Task: estimate the SOGGA result for Y<sub>2</sub>O<sub>2</sub>ClBr (space group #99).
Answer: unit cell volume 106.0 Å³ and number of formula units Z 1

Task: estimate the DFT-r2SCAN result for IrNiSi (space group #216).
Answer: unit cell volume (Z = 4) 161.2 Å³

Q: What does DFT-r2SCAN give for NbV8Mo (space group C2/m)?
A: The unit cell volume is 279.2 Å³ and the number of atoms in the cell is 20.

Q: What does PBE+U give for Fe<sub>3</sub>MnCa<sub>6</sub>O<sub>12</sub> (space group #5)?
A: The unit cell volume (Z = 2) is 538.6 Å³.